Computed values

Crystal	Theory	Unit-cell volume (16 atoms) [Å³]
D03 Fe₃Ga	DFT-PBEsol	182.1